DFT results

Q: What does DFT (LDA) give for AlO in I4/mmm?
A: The volume per atom is 12.5 Å³ per atom.

Task: estimate the DFT-r2SCAN result for La3Ag4Ga2 in C2/m, no. 12.
Answer: ρλ along the worst axis 21.3 ×10⁻¹⁶ Ω m²

Task: estimate the DFT-r2SCAN result for Sr3Ir2Ge4 in C2/m, no. 12.
Answer: elastic shear modulus 35.3 GPa, Young's modulus 89.9 GPa, Poisson's ratio (μ) 0.27, theoretical density 7.48 g/cm^3, bulk modulus −V(∂P/∂V) 65.6 GPa and Ranganathan–Ostoja-Starzewski anisotropy index 0.87

Q: What does r2SCAN + spin-orbit coupling give for hole carriers in CuGaTe2 in R3m, no. 160 (remark: The undoped crystal's own electrons and holes change the coefficient by 10 μV/K or more up to 10²⁰ per cm³ at 300 K, up to 10²¹ at 600 K and up to 10²¹ at 900 K, and the second set's often at heavier doping and lower temperature too. Those values, of which some even have their sign reversed, hang on the overlap, and on giving electrons and holes the same relaxation time. r2SCAN can close a real gap. HSE06 gives these bands no gap)?
A: The Seebeck coefficient at 900 K and a carrier concentration of 1e+18 cm⁻³ is -52 μV K⁻¹, the Seebeck coefficient at 900 K and a carrier concentration of 1e+19 cm⁻³ is -51 μV K⁻¹, the Seebeck coefficient at 900 K and a carrier concentration of 1e+20 cm⁻³ is -43 μV K⁻¹ and the Seebeck coefficient at 900 K and a carrier concentration of 1e+21 cm⁻³ is 41 μV K⁻¹.

Task: estimate the DFT-r2SCAN result for ordered Mg0.2Zn0.8S0.2Se0.8 in I-4m2, no. 119 (-1% [001] uniaxial strain).
Answer: lowest zone-center optical phonon frequency (negative if imaginary) 50.37 cm⁻¹

Task: estimate the DFT-r2SCAN result for Cs2RbCa2Mo2O8(AsO4) in C2/c.
Answer: volume per atom 18.2 Å³ per atom

Task: estimate the DFT-r2SCAN result for Ag2SnSe2 in R-3m, no. 166.
Answer: K0 61 GPa

Q: What does DFT-r2SCAN give for Ba3RhAg in P21/m?
A: The 5p-projected electron count per Ba site in the occupied bands is 6.0, the Ba 5p-band center vs. EF (occupied states) is -14.02 eV, the 4d-projected electron count per Rh site in the occupied bands is 9.1, the Rh 4d-band center vs. EF (occupied states) is -1.77 eV, the 4d-projected electron count per Ag site in the occupied bands is 9.9 and the Ag 4d-band center vs. EF (occupied states) is -4.77 eV.

Task: estimate the r2SCAN+rVV10 result for Rh2RuTe6 in C2/m.
Answer: ΔEf -0.44 eV per atom

Task: estimate the DFT-r2SCAN result for ScMg5 in Cmmm, no. 65.
Answer: ε2 at 0.5 eV excluding the intraband (Drude) term 106, ε2 at 0.75 eV excluding the intraband (Drude) term 70, ε2 at 1 eV excluding the intraband (Drude) term 41, ε2 at 1.25 eV excluding the intraband (Drude) term 35, ε2 at 1.5 eV excluding the intraband (Drude) term 28 and ε2 at 2 eV excluding the intraband (Drude) term 20

Q: What does DFT-r2SCAN give for Na4Li7MgSn4 in P-43m, no. 215?
A: The lowest plasma energy ħω_p over all polarisations is 4.14 eV, the principal plasma energy ratio ħω_p,mid/ħω_p,max is 1, the flat-surface solar absorptance is 50 %, the luminous transmittance in daylight (10 nm film) is 73 %, the LSPR quality factor −ε′/ε″ (λ = 633 nm) is 0.00 and the reflectivity at 633 nm is 13 %.

Task: estimate the HSE06 + spin-orbit coupling result for hole carriers in Sr3Lu2O6 in I4/mmm, no. 139.
Answer: Seebeck coefficient at 300 K and a carrier concentration of 1e+18 cm⁻³ 593 μV K⁻¹

Q: What does r2SCAN+rVV10 give for Sr(H2SO4)(HSO4)2 in P-1, no. 2?
A: The C24 is -0.2 GPa, the C25 is 0.7 GPa, the C26 is 4.9 GPa, the C34 is 1.0 GPa, the C35 is 2.0 GPa and the C36 is -4.7 GPa.

Q: What does DFT-r2SCAN give for ScNi3Cu2 in P6/mmm, no. 191?
A: The ΔEf is -0.19 eV per atom.

Task: estimate the phonons alone in r2SCAN, at 300 K result for Nb3B4 in Immm, no. 71.
Answer: electron MFP at 300 K (r²SCAN, incl. SOC correction if any) 11.4 nm and intrinsic (phonon-limited) resistivity ρe-ph at T = 300 K (r²SCAN plus SOC correction, if any) 9.78 μΩ-cm

Task: estimate the DFT-r2SCAN result for the interchange of one Fe atom and one P atom in Fe3P in I-4, no. 82 (charge: 0).
Answer: formation energy of a pair of neighbouring anti-site defects 2.24 eV

Q: What does r2SCAN+SOC give for a neutral Pd interstitial in La2IrPd3Ga4 in P-4m2 (30-atom cell)?
A: The electronic DOS in a window of about ±0.4 eV centered on the Fermi energy is 0.542 states/eV per atom.

Task: estimate the DFT-r2SCAN result for Hf2ZrSnSe8 in C2/m, no. 12.
Answer: electronic DOS in a window of about ±0.4 eV centered on the Fermi energy 0.165 states/eV per atom

Task: estimate the DFT-r2SCAN result for Cs3H2F in Cmcm, no. 63.
Answer: median energy of optical transitions 9.878 eV

Q: What does DFT-PBEsol give for NiAgCu2 in P2/m, no. 10?
A: The K0 is 163 GPa.

Task: estimate the DFT-r2SCAN result for Sc4GaSe2S in P2/m, no. 10.
Answer: unscreened intraband plasma energy 3.56 eV, minimum unscreened plasma energy over polarizations 3.22 eV, lowest plasmon excitation energy 17.91 eV, solar-weighted absorptance of an optically thick sample 55 %, luminous transmittance T_lum for a 10 nm thin film 42 % and energy width ΔE of the hyperbolic window 0.00 eV

Q: What does DFT-r2SCAN give for Al2GeSe in I-42d?
A: The √⟨u_c²⟩ of Al at 298 K is 0.102 Å, the r.m.s. amplitude of thermal vibration of Al transverse to the c-axis at T = 298 K is 0.102 Å, the √⟨u_c²⟩ of Ge at 298 K is 0.095 Å, the r.m.s. amplitude of thermal vibration of Ge transverse to the c-axis at T = 298 K is 0.097 Å, the √⟨u_c²⟩ of Se at 298 K is 0.092 Å and the r.m.s. amplitude of thermal vibration of Se transverse to the c-axis at T = 298 K is 0.091 Å.

Q: What does r2SCAN+D3(BJ) give for a neutral gold antisite on the zinc site in La8AuZn2 in P-1, no. 2 (supercell size: 33 atoms)?
A: The electronic DOS in a window of about ±0.4 eV centered on the Fermi energy is 1.020 states/eV per atom.

Q: What does r2SCAN with HSE06 band edges give for fluorine incorporated on the oxygen sublattice in Ca5ZnO6 in C2/m, no. 12 (8j position, fractional coordinates 0.24, 0.34, 0.75, at the defect's most favourable allowed chemical potentials)?
A: The E_form (EF at midgap) is -0.04 eV.

Q: What does DFT-HSE06 give for KCu(HSeO3)2Cl in P2/c, no. 13?
A: The maximum absolute site-projected moment within Cu spheres is 0.77 Bohr magnetons.

Q: What does HSE06 + spin-orbit coupling give for AgHg2AlSe4 in I-42m, no. 121?
A: The Seebeck coefficient S of the undoped material at 600 K is -620 μV K⁻¹ and the Seebeck coefficient S of the undoped material at 900 K is -409 μV K⁻¹.

Q: What does DFT-r2SCAN give for ScAlIrO6 in P-31c (at 600 K)?
A: The lattice thermal conductivity along the a axis within a single 100 nm grain is 4.2 W/mK, the phonon thermal conductivity in the b direction inside one 100 nm grain is 4.2 W/mK and the intragrain lattice thermal conductivity along c for a grain size of 100 nm is 3.0 W/mK.

Q: What does DFT-r2SCAN give for MoPd2Ge3 in Pmc21?
A: The volume-normalized absorption cross section of a small nanosphere in water (400–700 nm) is 10 μm²/μm³ and the volume-normalized absorption cross section of a small nanosphere in water (700–1350 nm) is 4.2 μm²/μm³.

Task: estimate the DFT-r2SCAN result for beryllium interstitial migration in bixbyite In2O3 (doubly positive).
Answer: Em (3D) 1.65 eV

Task: estimate the DFT-r2SCAN result for NdGdOs2P2O2 in P4mm, no. 99.
Answer: DOS(EF) (with SOC) 0.20 per eV per atom

Q: What does PET-OMAD-S (machine-learned potential) give for Ta8Au in I4/mmm, no. 139?
A: The volume per atom is 17.5 Å³ per atom.

Q: What does r2SCAN+rVV10 give for amorphous 35.1La2O3-64.9HfO2 (mol%) (remark: a learned potential made the glass)?
A: The density (d) is 7.533 g/cm^3, the Young's modulus is 96.637 GPa, the average cation coordination is 6.443, the average bond length is 2.302 Å and the formation energy per atom is -3.751 eV per atom.